First-principles data

| Formula | Symmetry | System | Theory | Remark | Result | expt. |
|---|---|---|---|---|---|---|
| Sc₂Pt₄GaAl | P3̄m1 | - | r²SCAN | - | reflectance dip wavelength 520 nm; R at the reflectance dip 42 % | - |
| BaZn(BO₃)F | P6̄ | Si-for-B substitution (SiB) | HSE | - | (+1/0) donor level above the valence band 3.15 eV; (+1/0) donor level below the conduction band 2.32 eV; (0/-1) acceptor level above the valence band 3.91 eV; (0/-1) acceptor level below the conduction band 1.57 eV | - |
| Sc₂S₃ | P1̄ | Hf-for-Sc substitution (HfSc), 2i site at (0.33, 0.84, 0.48), under the growth conditions most favorable for the defect | r2SCAN with HSE06 band edges | - | formation energy E_f of the defect with charge +1 for a Fermi level at the top of the valence band -1.85 eV; formation energy E_f of the defect with charge 0 for a Fermi level at the top of the valence band 0.35 eV | - |
| SrRuO(O₂)₂ | P4/mcc | - | r2SCAN+U | - | total magnetic moment per atom 0.00 μ_B/atom | - |
| SnSeS | C2/m | - | r2SCAN and r2SCAN+rVV10 | - | clamped-ion dielectric permittivity ε(∞) 7.26; ε0 − ε∞ 6.56; refractive index n 2.70; birefringence Δn 0.591; normal-incidence reflectance below the band gap 0.210; optical polarizability 12.1 Å³ per formula unit | - |
| GeSi₂O₆ | C2/c | holes | HSE06 + SOC | - | maximum power factor per unit relaxation time (PF/τ) at 300 K 6.8 ×10¹⁰ W/(m K² s); maximum power factor per unit relaxation time (PF/τ) at 600 K 14 ×10¹⁰ W/(m K² s); maximum power factor per unit relaxation time (PF/τ) at 900 K 17 ×10¹⁰ W/(m K² s) | - |
| Cu(SO2)2(PF6)2 | Fdd2 | - | HSE | - | maximum absolute local magnetic moment on Cu (atomic-sphere integration) 0.83 μB | - |
| CuFeAlO₄ | P2₁ | 300 K | r2SCAN+U | - | lattice contribution to the thermal conductivity along a within one grain of size 100 nm 4.9 W/m-K; grain-interior phonon thermal conductivity parallel to b at 100 nm grain size 4.0 W/m-K; grain-interior phonon thermal conductivity parallel to c at 100 nm grain size 3.8 W/m-K | - |
| TiV8Mo3 | P3m1 | - | r²SCAN | - | mean Bader basin volume V_Bader of Ti 10.7 Å^3; mean Bader basin volume V_Bader of V 12.8 Å^3; mean Bader basin volume V_Bader of Mo 19.2 Å^3 | - |
| NaUIBr₄ | C2/m | - | HSE | - | maximum absolute local magnetic moment on U (atomic-sphere integration) 1.94 μB | - |
| IrAsTe | Pca2₁ | - | r²SCAN | - | lowest q = 0 optical phonon frequency ν_opt (minus sign if imaginary) 106.2 cm-1; Tr(κL)/3 at 300 K 19.18 W/m-K; κl,avg (300 K, no isotope scattering) 19.83 W/m-K | - |
| amorphous Sn0.7Ta0.3O2.15 on GaN | - | - | r2SCAN with hybrid band edges | a learned potential made the glass; this method failed a lab check: barrier for electrons | electron injection barrier -0.328 eV | - |
| B20 NiSi | P2₁3 | - | r²SCAN | - | E_form -0.37 eV/atom | NiSi (Pnma): formation enthalpy = -20.5 kcal/mol (298 K, listed as formation energy) |
| delafossite YCuO₂ | R3̄m | interstitial O (Oᵢ) | r2SCAN with HSE06 band edges | further charges may be stable | (0/-1) acceptor level above the valence band 1.96 eV; (0/-1) acceptor level below the conduction band 1.95 eV; (-1/-2) double acceptor level above the valence band 2.66 eV; (-1/-2) double acceptor level below the conduction band 1.26 eV | - |
| Tl₃YbSe₃ | P2₁/m | - | r2SCAN+rVV10 | - | average Bader charge of Tl 0.48 e; average Bader charge of Yb 1.74 e; average Bader charge of Se -1.06 e | - |
| SrPtZn(100) | Pnma | terminated by Sr over Zn | r²SCAN | - | direction-averaged surface stress (tensile positive) 1.4 N/m | - |
| In₄AsP₃ | P4̄3m | Se-for-P substitution (SeP) | DD-RSH-CAM | further charges may be stable | (+1/0) donor level above the valence band 1.18 eV; (+1/0) donor level below the conduction band 0.00 eV | - |
| Pd3TiO8 | Pm | - | r²SCAN | - | total magnetic moment per atom 0.00 μ_B/atom | - |
| Mg2NiIn2 | Ibam | - | r²SCAN | - | hyperbolic spectral bandwidth Δ(ħω) 0.00 eV; mean ε2 over 800–2500 nm (interband only, no Drude term) 46 | - |
| β-CdTeO₃ | - | structure relaxed at the r²SCAN level | G0W0@r2SCAN, plus r2SCAN's shift by spin-orbit coupling | - | computed minimum direct band gap 4.42 eV | - |
| TaNbInC | P3̄m1 | - | MACE-MPA-0 (machine-learned potential) | - | isotropic shear modulus μ (Hill approximation) 82.99 GPa; Young's modulus (Voigt–Reuss–Hill average) 213.8 GPa; stiffness matrix element C11 294.0 GPa; stiffness matrix element C12 107.4 GPa; stiffness matrix element C13 109.6 GPa; stiffness matrix element C33 270.8 GPa | - |
| film of AlInAs₂(112) [zincblende (110)] on Bi₄Si₃O₁₂(110) | - | - | r2SCAN+rVV10 with HSE06 band edges | - | valence band offset (AlInAs₂ relative to Bi₄Si₃O₁₂) 2.24 eV | - |
| MAX-phase V₂GaC | - | biaxially strained by -1.2% in the (101̄0) plane | HSE | - | cell volume per atom 11.4 Å^3/atom | - |
| Mg₄AuGa | P4/mmm | - | r²SCAN | - | shortest Mg–Au bond length 2.77 Å; shortest Mg–Ga bond length 2.78 Å | - |